crystal & symmetry & system & functional & result \\
\hline
LiCdSeI & No. 160 & keeping the LiHgSeI lattice & GW (G0W0 from PBE) & calculated band gap 2.4 eV \\
Rb$_2$Ni$_3$InF$_{12}$ & No. 166 & - & r²SCAN+U & magnetisation 0.21 T; spin polarisation at Fermi level 100 % \\